DFT results

| compound | space group | functional | result |
|---|---|---|---|
| GeP | R-3m | rev-vdW-DF2 | unit cell volume (hexagonal axes, 12 atoms) 260.4 Å³ |
| Nb$_{10}$S$_{16}$F$_{3}$ | P3m1 | r2SCAN+rVV10 | unit cell volume 531.0 Å³; number of formula units Z 1 |
| NiSnBi | R-3m | r2SCAN+D3(BJ) | cell volume V (hexagonal axes) 408.8 Å³; number of formula units Z 6 |
| Ta$_{5}$Mo$_{3}$ | Im-3m | r2SCAN | unit cell volume 271.9 Å³; number of atoms in the cell 16 |
| Zn$_{4}$S$_{3}$O | P-43m | PBEsol+D3 | conventional cell volume 136.1 Å³; number of formula units Z 1; volume per atom 17.02 Å³ |
| BaSb$_{2}$O$_{6}$ | P4/mmm | TM | conventional cell volume 127.3 Å³; number of atoms in the cell 9 |
| Ir$_{2}$ZnGe | P4/mmm | HSE06 | volume of the unit cell 55.21 Å³; number of atoms in the cell 4 |
| CaYTl | P6$_{3}$/mmc | r2SCAN | cell volume V (Z = 2) 175.8 Å³ |
| WAgNi$_{4}$ | F-43m | SevenNet-0 (machine-learned potential) | volume of the unit cell 302.2 Å³; number of formula units Z 4 |
| Ag$_{4}$InBi | R3 | WC | unit cell volume (hexagonal axes, Z = 3) 364.4 Å³; volume per atom 20.24 Å³ |
| Ta$_{3}$Ti$_{3}$WIr$_{5}$ | Cmm2 | PBEsol | unit cell volume 366.3 Å³; number of atoms in the cell 24; volume per atom 15.26 Å³ |
| C$_{2}$HAgN$_{4}$O$_{2}$ | P2$_{1}$/c | r2SCAN+rVV10 | conventional cell volume (Z = 4) 434.8 Å³; volume per atom 10.87 Å³ |
| YZn$_{2}$GaAl | Imm2 | PBEsol | cell volume V 176.4 Å³; number of formula units Z 2; volume per atom 17.64 Å³ |
| CuAuCdGeTe$_{4}$ | I-4 | PET-OMAD-S (machine-learned potential) | cell volume V 472.8 Å³; number of formula units Z 2; volume per atom 29.55 Å³ |
| dehydroxylated pyrophyllite (Al$_{2}$Si$_{4}$O$_{11}$) | P-1 | r2SCAN+D4 | unit cell volume (Z = 1) 217.8 Å³; volume per atom 12.81 Å³ |
| Sn$_{2}$SSe$_{3}$ | P2/m | rev-vdW-DF2 | cell volume V 305.5 Å³; number of formula units Z 2; volume per atom 25.46 Å³ |
| LaRhAu$_{2}$ | I4/mmm | mBEEF | volume of the unit cell 154.5 Å³; number of formula units Z 2 |
| ZrSnSe$_{4}$ | P2/m | r2SCAN+D3(BJ) | cell volume (Z = 1) 158.6 Å³; volume per atom 26.44 Å³ |
| Sb$_{2}$OS$_{2}$ | P4/nmm | PBE+D4 | conventional cell volume (10 atoms) 201.0 Å³ |
| TaRh$_{3}$ | R-3m | r2SCAN | unit cell volume (hexagonal axes) 519.4 Å³; number of formula units Z 9 |
| SiSn | P6$_{3}$mc | GFN1-xTB (tight binding) | unit cell volume 110.0 Å³; number of formula units Z 2; volume per atom 27.50 Å³ |
| RbGeH$_{3}$ | P2$_{1}$/m | PBEsol | cell volume (Z = 2) 175.6 Å³ |
| Hf2NbN3 | P-6m2 | r2SCAN | cell volume V 68.40 Å³; number of formula units Z 1 |
| KNbO3 | P4mm | HSE06 | volume of the conventional unit cell 64.84 Å³; number of formula units Z 1 |
| TeO$_{3}$ | R-3c | r2SCAN+rVV10 | cell volume V (hexagonal axes, 24 atoms) 271.0 Å³ |
| SnSiC$_{2}$ | P3m1 | PBEsol | volume of the conventional unit cell (8 atoms) 104.6 Å³; volume per atom 13.07 Å³ |
| LaRuSi$_{3}$ | I4mm | PBE | unit cell volume 182.9 Å³; number of formula units Z 2 |
| Pb$_{2}$AlTaO$_{6}$ | P4/mmm | LDA | unit-cell volume (Z = 1) 119.0 Å³ |
| AuPd$_{2}$In | P4/mmm | OFR2 | cell volume 65.28 Å³; number of atoms in the cell 4 |
| Mg$_{3}$NiIr$_{2}$In$_{3}$ | P-62m | r2SCAN | unit cell volume (Z = 1) 156.1 Å³; volume per atom 17.34 Å³ |
| LiS | Fmmm | optB88-vdW | cell volume (16 atoms) 344.1 Å³ |
| SrAgP | P-6m2 | mBEEF | volume of the conventional unit cell (3 atoms) 71.65 Å³ |